Calculated properties

- hexagonal BBiO3 in No. 182: r2SCAN+rVV10 volume of the conventional unit cell (10 atoms) 130.1 Å³
- ThFe5 in P6/mmm: r2SCAN unit cell volume 91.56 Å³, number of formula units Z 1
- tetragonal AlN2Sc in No. 115: MS2 volume of the conventional unit cell 49.64 Å³, number of formula units Z 1, volume per atom 12.41 Å³
- trigonal BBa2ClO3 in No. 164: TM unit-cell volume (Z = 2) 276.0 Å³, volume per atom 19.72 Å³
- monoclinic La4N4OY in No. 8: r2SCAN+rVV10 unit cell volume (20 atoms) 346.8 Å³
- triclinic Al4W11 in No. 2: r2SCAN unit-cell volume 233.4 Å³, number of formula units Z 1
- orthorhombic CuO4Rb2V in No. 36: PBE+U cell volume 589.1 Å³, number of atoms in the cell 32
- CrSb2 in Pnnm: LDA unit-cell volume (Z = 2) 125.3 Å³
- rhombohedral CrCuF12Li6 in No. 148: PBE+U cell volume V (hexagonal axes) 640.2 Å³, number of atoms in the cell 60
- orthorhombic AgZnZr2 in No. 25: r2SCAN cell volume (4 atoms) 76.49 Å³
- cubic CPtV3 in No. 221: r2SCAN cell volume V (5 atoms) 62.25 Å³, volume per atom 12.45 Å³
- Al2Hf2O7 in C2/m: MACE-MPA-0 (machine-learned potential) unit cell volume 280.3 Å³, number of formula units Z 2
- orthorhombic NiPtW2 in No. 25: MS-B86bl unit cell volume (Z = 1) 56.58 Å³
- rhombohedral NiPt in No. 166: EAM (force field) unit-cell volume (hexagonal axes, Z = 3) 75.93 Å³, volume per atom 12.66 Å³
- GeS2 in P42/nmc: r2SCAN+rVV10 volume of the conventional unit cell (6 atoms) 133.4 Å³
- orthorhombic Al2NiO4 in No. 74: r2SCAN+U unit cell volume 264.6 Å³, number of formula units Z 4, volume per atom 9.450 Å³